1. NbYO<sub>4</sub> (No. 13): r2SCAN cell volume V 146.7 Å³, number of atoms in the cell 12, volume per atom 12.22 Å³
2. Al<sub>5</sub>CuAg<sub>4</sub> (No. 187): vdW-DF-C09 volume of the unit cell (Z = 1) 159.0 Å³
3. TaSe<sub>2</sub>H (No. 160): r2SCAN+D3(BJ) volume of the unit cell (hexagonal axes) 202.4 Å³, number of atoms in the cell 12, volume per atom 16.86 Å³
4. LiBaNb2O6 (P4/mmm): PBEsol unit cell volume 128.5 Å³, number of atoms in the cell 10
5. ZrTiO<sub>4</sub> (No. 166): PW91 unit-cell volume (hexagonal axes) 186.1 Å³, number of formula units Z 3
6. simple cubic Sb: PBE unit cell volume 30.59 Å³, number of atoms in the cell 1
7. Sn<sub>4</sub>InRa (No. 191): r2SCAN+rVV10 unit cell volume (6 atoms) 185.8 Å³
8. TiWN2 (P3m1): r2SCAN conventional cell volume 47.22 Å³, number of formula units Z 1, volume per atom 11.80 Å³
9. PdCa<sub>4</sub>Ge (No. 15): r2SCAN cell volume V (Z = 4) 704.4 Å³
10. sillenite Bi<sub>12</sub>SiO<sub>20</sub>: r2SCAN unit cell volume (66 atoms) 1045 Å³
11. V<sub>6</sub>Mg<sub>2</sub>Cu<sub>8</sub>BaO<sub>26</sub> (No. 6): r2SCAN+U unit cell volume 527.6 Å³, number of formula units Z 1, volume per atom 12.27 Å³
12. Zn<sub>3</sub>Mg<sub>3</sub>S<sub>4</sub>Te<sub>2</sub> (No. 156): rev-vdW-DF2 volume of the conventional unit cell 292.5 Å³, number of formula units Z 1
13. GaNiRuMg (No. 216): r2SCAN+rVV10 volume of the conventional unit cell (16 atoms) 209.7 Å³
14. As<sub>2</sub>OSe<sub>2</sub> (No. 12): r2SCAN+D3(BJ) unit cell volume (Z = 4) 417.6 Å³
15. V<sub>2</sub>HoCaO<sub>6</sub> (No. 7): r2SCAN+U conventional cell volume 218.6 Å³, number of atoms in the cell 20, volume per atom 10.93 Å³
16. AlSc<sub>3</sub>N<sub>4</sub> (No. 221): r2SCAN+rVV10 unit cell volume (8 atoms) 86.02 Å³
17. Tl2Se (R-3m): r2SCAN+rVV10 unit cell volume (hexagonal axes) 576.0 Å³, number of atoms in the cell 18
18. V3Al (Pm-3n): CHGNet 0.3.0 (machine-learned potential) volume of the conventional unit cell (Z = 2) 111.4 Å³, volume per atom 13.92 Å³
19. Li<sub>2</sub>CN<sub>2</sub> (No. 139): MACE-MPA-0 (machine-learned potential) cell volume (Z = 2) 116.2 Å³
20. SnGeTe2 (R-3m): r2SCAN cell volume V (hexagonal axes) 352.6 Å³, number of formula units Z 3
21. PtCu<sub>2</sub>Cl<sub>6</sub> (No. 12): r2SCAN+rVV10 unit cell volume 405.4 Å³, number of atoms in the cell 18
22. WLiCs<sub>2</sub>F<sub>6</sub> (No. 225): r2SCAN unit cell volume (Z = 4) 640.7 Å³, volume per atom 16.02 Å³
23. Ni<sub>6</sub>HfSb (No. 225): r2SCAN unit cell volume 401.3 Å³, number of atoms in the cell 32
24. Ge<sub>2</sub>Si<sub>3</sub> (No. 12): GFN1-xTB (tight binding) volume of the conventional unit cell 457.8 Å³, number of atoms in the cell 20
25. Ti2Se (P63/mmc): TM volume of the unit cell (6 atoms) 103.2 Å³, volume per atom 17.20 Å³
26. AlGaCuAu (No. 67): r2SCAN+SOC unit cell volume 251.6 Å³, number of atoms in the cell 16
27. Pt<sub>4</sub>Eu<sub>5</sub> (No. 62): r2SCAN volume of the unit cell (Z = 4) 911.5 Å³
28. BaSrZrRuO6 (Cm): PBE volume of the conventional unit cell 276.6 Å³, number of atoms in the cell 20
29. AgLiF<sub>2</sub> (No. 31): PBE cell volume 108.3 Å³, number of formula units Z 2
30. NaI (Fm-3m): PBEsol conventional cell volume 261.8 Å³, number of atoms in the cell 8
31. Al<sub>6</sub>TaW (No. 12): PBE unit-cell volume (16 atoms) 249.3 Å³
32. Ir<sub>3</sub>VHf<sub>9</sub>Si (No. 194): r2SCAN unit cell volume 532.6 Å³, number of atoms in the cell 28, volume per atom 19.02 Å³